IrTaTiV in Pmmm, no. 47 by r2SCAN -> V$_{zz}$ at the V nucleus -3.71 ×10²¹ V/m², η$_{Q}$(V) 0.59, V NQCC (absolute value) 4.67 MHz, frequency of the uppermost V NQR line 0.964 MHz
Y2Ag3Zn in Pmm2 by r2SCAN -> V$_{zz}$ at the Zn nucleus 8.36 ×10²¹ V/m², η$_{Q}$(Zn) 0.17, Zn NQCC (absolute value) 24.7 MHz, frequency of the uppermost Zn NQR line 7.35 MHz
B$_{2}$CRu$_{2}$Y$_{2}$ in C2/m, no. 12 by r2SCAN -> V$_{zz}$ at the B nucleus -1.24 ×10²¹ V/m², η$_{Q}$(B) 0.55, B NQCC (absolute value) 1.22 MHz, frequency of the uppermost B NQR line 0.638 MHz, V$_{zz}$ at the C nucleus -2.11 ×10²¹ V/m², η$_{Q}$(C) 0.68
Ag2GaAl in C2/c by r2SCAN -> V$_{zz}$ at the Al nucleus -1.67 ×10²¹ V/m², η$_{Q}$(Al) 0.37, Al NQCC (absolute value) 5.90 MHz, frequency of the uppermost Al NQR line 1.73 MHz
LaAg8Ga4 in I4/mmm by r2SCAN -> V$_{zz}$ at the La nucleus -0.64 ×10²¹ V/m², η$_{Q}$(La) 0.00, La NQCC (absolute value) 3.18 MHz, frequency of the uppermost La NQR line 0.681 MHz, V$_{zz}$ at the Ga nucleus -3.12 ×10²¹ V/m², η$_{Q}$(Ga) 0.07
MnS$_{3}$Sr$_{2}$ in Pnma, no. 62 by r2SCAN -> V$_{zz}$ at the Mn nucleus -0.66 ×10²¹ V/m², η$_{Q}$(Mn) 0.91, Mn NQCC (absolute value) 5.29 MHz, frequency of the uppermost Mn NQR line 1.42 MHz
Na3MnV2Se6 in C2/m by r2SCAN -> V$_{zz}$ at the Mn nucleus 1.19 ×10²¹ V/m², η$_{Q}$(Mn) 0.68, Mn NQCC (absolute value) 9.53 MHz, frequency of the uppermost Mn NQR line 2.66 MHz, V$_{zz}$ at the V nucleus -1.90 ×10²¹ V/m², η$_{Q}$(V) 0.83
AcFeHP in P4/nmm, no. 129 by r2SCAN -> V$_{zz}$ at the Ac nucleus -6.79 ×10²¹ V/m², η$_{Q}$(Ac) 0.00, V$_{zz}$ at the Fe nucleus -1.76 ×10²¹ V/m², η$_{Q}$(Fe) 0.00, V$_{zz}$ at the P nucleus 0.94 ×10²¹ V/m², η$_{Q}$(P) 0.00
AsSeY in P4/nmm, no. 129 by r2SCAN -> V$_{zz}$ at the Se nucleus -3.89 ×10²¹ V/m², η$_{Q}$(Se) 0.00
IrSiY$_{2}$ in Amm2, no. 38 by r2SCAN -> V$_{zz}$ at the Si nucleus -1.05 ×10²¹ V/m²
Y2HfRh5B2 in P4/mbm by r2SCAN -> V$_{zz}$ at the B nucleus -0.27 ×10²¹ V/m², η$_{Q}$(B) 0.25, B NQCC (absolute value) 0.266 MHz, frequency of the uppermost B NQR line 0.135 MHz
Se$_{3}$Zr in Cmcm, no. 63 by r2SCAN+rVV10 -> V$_{zz}$ at the Zr nucleus -0.59 ×10²¹ V/m², η$_{Q}$(Zr) 0.92, Zr NQCC (absolute value) 2.50 MHz, frequency of the uppermost Zr NQR line 0.670 MHz
BaPtZr in P4/nmm, no. 129 by r2SCAN -> V$_{zz}$ at the Ba nucleus -5.85 ×10²¹ V/m², η$_{Q}$(Ba) 0.00, Ba NQCC (absolute value) 33.4 MHz, frequency of the uppermost Ba NQR line 16.7 MHz, V$_{zz}$ at the Zr nucleus 7.32 ×10²¹ V/m², η$_{Q}$(Zr) 0.00
HfLaN$_{4}$Y$_{2}$ in P2/m, no. 10 by r2SCAN -> V$_{zz}$ at the La nucleus -14.3 ×10²¹ V/m², η$_{Q}$(La) 0.15, La NQCC (absolute value) 71.2 MHz, frequency of the uppermost La NQR line 15.2 MHz, V$_{zz}$ at the Hf nucleus -12.7 ×10²¹ V/m², η$_{Q}$(Hf) 0.31
hexagonal elpasolite AlCs$_{2}$F$_{6}$Na by r2SCAN -> V$_{zz}$ at the Na nucleus -0.136 ×10²¹ V/m², η$_{Q}$(Na) 0.00, Na NQCC (absolute value) 0.341 MHz, frequency of the uppermost Na NQR line 0.170 MHz
OSY in Cmce, no. 64 by r2SCAN -> V$_{zz}$ at the Y nucleus 6.56 ×10²¹ V/m², η$_{Q}$(Y) 0.56, V$_{zz}$ at the O nucleus 1.01 ×10²¹ V/m², η$_{Q}$(O) 0.87, O NQCC (absolute value) 0.626 MHz, frequency of the uppermost O NQR line 0.169 MHz
YNi2Ga3 in Cmcm by r2SCAN -> V$_{zz}$ at the Y nucleus -4.52 ×10²¹ V/m², η$_{Q}$(Y) 0.12, V$_{zz}$ at the Ni nucleus -1.43 ×10²¹ V/m², η$_{Q}$(Ni) 0.23, Ni NQCC (absolute value) 5.59 MHz, frequency of the uppermost Ni NQR line 2.82 MHz
Mg$_{2}$NpSe$_{6}$Tl$_{3}$ in C2/m, no. 12 by r2SCAN+rVV10 -> V$_{zz}$ at the Mg nucleus 0.169 ×10²¹ V/m², η$_{Q}$(Mg) 0.05, Mg NQCC (absolute value) 0.815 MHz, frequency of the uppermost Mg NQR line 0.244 MHz
Cr$_{2}$MnSe$_{4}$ in C2/m, no. 12 by r2SCAN -> V$_{zz}$ at the Mn nucleus -1.42 ×10²¹ V/m², η$_{Q}$(Mn) 0.62, Mn NQCC (absolute value) 11.3 MHz, frequency of the uppermost Mn NQR line 3.19 MHz, V$_{zz}$ at the Cr nucleus 0.83 ×10²¹ V/m², η$_{Q}$(Cr) 0.38
Nb$_{2}$W$_{5}$ in R-3m, no. 166 by r2SCAN -> V$_{zz}$ at the Nb nucleus 0.08 ×10²¹ V/m², η$_{Q}$(Nb) 0.00, Nb NQCC (absolute value) 0.648 MHz, frequency of the uppermost Nb NQR line 0.108 MHz
OsTe$_{2}$ in Pnnm, no. 58 by r2SCAN -> V$_{zz}$ at the Te nucleus 29.6 ×10²¹ V/m², η$_{Q}$(Te) 0.38
AgCu$_{2}$F$_{8}$Sr in I-4, no. 82 by r2SCAN+U -> V$_{zz}$ at the Ag nucleus -29.9 ×10²¹ V/m², η$_{Q}$(Ag) 0.00, V$_{zz}$ at the Sr nucleus 8.01 ×10²¹ V/m², η$_{Q}$(Sr) 0.00, Sr NQCC (absolute value) 59.1 MHz, frequency of the uppermost Sr NQR line 9.85 MHz
C$_{10}$H$_{9}$NO$_{4}$ in P-1, no. 2 by r2SCAN+rVV10 -> V$_{zz}$ at the N nucleus -2.50 ×10²¹ V/m², η$_{Q}$(N) 0.14, N NQCC (absolute value) 1.23 MHz, frequency of the uppermost N NQR line 0.969 MHz
Ag$_{2}$Ca$_{2}$Sn$_{2}$Sr in R-3m, no. 166 by r2SCAN -> V$_{zz}$ at the Sr nucleus -0.53 ×10²¹ V/m², η$_{Q}$(Sr) 0.00, Sr NQCC (absolute value) 3.89 MHz, frequency of the uppermost Sr NQR line 0.648 MHz, V$_{zz}$ at the Ca nucleus 0.71 ×10²¹ V/m², η$_{Q}$(Ca) 0.00